DFT results

We ran DFT-r2SCAN on a chemically disordered alloy of Ta₀.₇₂₂V₀.₂₇₈Si₂ (P6₂22, no. 180) and found that its formation energy from the elements is -0.45 eV atom⁻¹.
We ran DFT-r2SCAN on AuCr₂N (Pmmn, no. 59) (remark: not the ground state; doubtful: it includes the strain energy of another functional's geometry) and found that its formation energy from the elements is -0.03 eV atom⁻¹.
We ran PET-MAD-S 1.6 (machine-learned potential) on Tl₂AgAsTe₂ (I4̄m2, no. 119) and found that its formation energy from the elements is -0.11 eV atom⁻¹.
We ran DFT-r2SCAN on In₂Ba₂Si₃O₁₀S (Pca2₁, no. 29) and found that its formation energy from the elements is -2.75 eV atom⁻¹.
When In₆ZnSiAs₂Se₉ (P3m1, no. 156) is calculated with r2SCAN+rVV10, the formation energy from the elements is -0.57 eV atom⁻¹.
We ran r2SCAN+rVV10 on ZrPu₃Rb₄S₈ (R3̄m, no. 166) and found that its formation energy from the elements is -1.89 eV atom⁻¹.
We ran r2SCAN+SOC on LuAcNa₂S₄ (P2/m, no. 10) and found that its formation energy from the elements is -2.08 eV atom⁻¹.
We ran DFT-r2SCAN on NbGaCe₂N₅ (Cmc2₁, no. 36) and found that its formation energy from the elements is -1.27 eV atom⁻¹.
We ran r2SCAN+rVV10 on InBi₃Te₆ (R3m, no. 160) and found that its formation energy from the elements is -0.29 eV atom⁻¹.
We ran DFT-r2SCAN on ScAu2Al4 (Pnma) and found that its formation energy from the elements is -0.57 eV atom⁻¹.
When Pt₆MnCr (P4/mmm, no. 123) is calculated with TPSS (remark: doubtful: it includes the strain energy of another functional's geometry), the formation energy from the elements is -0.29 eV atom⁻¹.
When YInSe₂ (C2/c, no. 15) is calculated with MACE-MPA-0 (machine-learned potential), the formation energy from the elements is -1.09 eV atom⁻¹.
When RhRuTiGe (F4̄3m, no. 216) is calculated with RPA@PBEsol (remark: doubtful: it includes the strain energy of another functional's geometry), the formation energy from the elements is -0.66 eV atom⁻¹.
When Ta3MoW4 (P4/mmm) is calculated with DFT (LDA), the formation energy from the elements is -0.11 eV atom⁻¹.
We ran DFT-r2SCAN on TaHf₃CN₃ (Pm3̄m, no. 221) and found that its formation energy from the elements is -1.58 eV atom⁻¹.
We ran DFT-r2SCAN on Al₅Ru₆P (Immm, no. 71) and found that its formation energy from the elements is -0.72 eV atom⁻¹.